We ran HSE06 hybrid DFT on Hg₂Cd₂SSe₃ in P3m1, No. 156 and found that its computed VBM–CBM gap is 0.56 eV.
We ran HSE06 hybrid DFT on Mn₃CaP₂ in C2/m, No. 12 and found that its computed VBM–CBM gap is 0.00 eV.
When BeCdS₂ in I-42d, No. 122 is calculated with HSE06+D3, the computed VBM–CBM gap is 3.68 eV.
We ran HSE06 hybrid DFT on TiMg₃BaN₄ in Cm, No. 8 and found that its computed VBM–CBM gap is 3.33 eV.
When BaCu₄VO₁₇P₄ in P42₁2, No. 90 is calculated with HSE06 hybrid DFT, the computed VBM–CBM gap is 3.36 eV.
We ran HSE06 hybrid DFT on CuZn2Ga in Pmm2 and found that its computed VBM–CBM gap is 0.00 eV.
We ran rSCAN on hydrogen (H) in Pa-3, No. 205 (at 3 GPa) and found that its computed VBM–CBM gap is 8.83 eV. In the lab, H2 (solid, P63/mmc) at ambient pressure shows a band gap of 15.0 eV (solid molecular hydrogen).
When In₃CuK₂Se₆ in C2/c, No. 15 is calculated with r2SCAN+D3, the computed VBM–CBM gap is 1.16 eV.
We ran r2SCAN meta-GGA on AuPd₂Sr₃ in Cmmm, No. 65 and found that its computed VBM–CBM gap is 0.00 eV.
We ran HSE06+D3(BJ) on a sheet of Ga₄Se₃S in C2/m, No. 12 (3 layers) and found that its computed VBM–CBM gap is 2.31 eV.
We ran HSE06+D3 on selenium(VI) oxide (SeO₃) in Cmcm, No. 63 (at 2 GPa) and found that its computed VBM–CBM gap is 4.00 eV.
We ran HSE06 hybrid DFT on VMnCl₄ in Imma, No. 74 and found that its computed VBM–CBM gap is 3.88 eV.